Simulation summary

RbMnAsCl6 (space group P312, no. 149)
functional: r2SCAN+U+rVV10
magnetic moment: 0.0 μB/atom

rhombohedral arsenic
functional: DFT (LDA)
magnetic moment: 0.0 μB/atom

ordered K1.5Na0.5SeO4 (space group C2/c, no. 15)
functional: DFT (r2SCAN)
magnetic moment: 0.0 μB/atom

Zr3C (space group Fddd)
functional: DFT (r2SCAN)
magnetic moment: 0.0 μB/atom